First-principles data

Ba4RhAsBr2 (space group P2/m) / r2SCAN+D3(BJ) / calculated band gap 1.12 eV
ordered Al0.75In0.25N (space group Pm-3m, No. 221) / HSE06 / calculated band gap 3.26 eV
La3YLu2O9 (space group P3m1) / PBE0 / calculated band gap 6.11 eV
Pb4SSeTe2 (space group P3m1) / HSE03 / calculated band gap 1.27 eV
MgIrRhAl (space group F-43m), (110) surface, 8.5 Å film / PBEsol / calculated band gap 0.00 eV
barium palladium silicide (Ba2Pd12Si7) (space group P-6, No. 174) / HSE06 / calculated band gap 0.00 eV
iridium tantalum oxide (IrTaO4) (space group P-421m, No. 113) / HSE06 / calculated band gap 2.70 eV
C14H10N2 (space group P21/c, No. 14) / HSE06 / calculated band gap 3.32 eV
zirconium mercury nitride (Zr2HgN) (space group Cmcm, No. 63), in the Zr2ZnN lattice / PBEsol / calculated band gap 0.00 eV
KNiScF6 (space group Imma) / HSE06 / calculated band gap 6.04 eV
Al5N2O14Ta2V3 (space group P1, No. 1) / HSE06 / calculated band gap 2.64 eV
barium silver uranium sulfide (BaAg2U2S7) (space group I4/mmm, No. 139) / HSE06 / calculated band gap 0.39 eV